We ran DFT-r2SCAN on cubic Rh7Fe9 (Pm-3m) and found that its wavelength (dip in reflectance) is 720 nm and its reflectance (dip in reflectance) is 52 %.

We ran DFT-HSE06 on monoclinic Ag2CeTl2S4 (C2/m) and found that its calculated least direct gap is 1.87 eV, its calculated band gap with spin-orbit coupling is 1.44 eV and its calculated least direct gap with spin-orbit coupling is 1.74 eV.

We ran DFT-HSE06 on orthorhombic Sn2Ca3O7 (Cmc21) and found that its volume is 13.0 Å³/atom.

We ran DFT-r2SCAN on monoclinic RuNb4 (110) (C2/m) (thickness t = 12.7 Å) and found that its density of states within about 0.2 eV of the Fermi level is 0.976 states/eV per atom.

When amorphous Mg0.7Zn0.27Au0.03 is calculated with DFT-r2SCAN (remark: a learned potential made the glass; this method failed its lab check), the total thermal conductivity (600 K) is 30.3 W/(m K).

We ran DFT-PBEsol on PtCo2 (Fd-3m) (spins parallel) and found that its calculated band gap is 0.00 eV.

When TlBH4 (Imm2) is calculated with DFT-HSE06, the calculated band gap is 4.55 eV.

When Nd2Zn5Pb (Cmcm) is calculated with DFT-r2SCAN, the mean Bader charge (Nd) is 1.46 e, the mean Bader charge (Zn) is -0.35 e and the mean Bader charge (Pb) is -1.19 e.